{"compound": "Sr2Bi2O2Te3", "space_group": "C2/m", "method": "HSE06", "lowest optical phonon at the zone centre (negative if imaginary) [cm⁻¹]": 41.22}
{"compound": "praseodymium oxysulphide (Pr2O2S)", "space_group": "I4/mmm", "method": "r2SCAN+rVV10", "volume [Å³ per atom]": 19}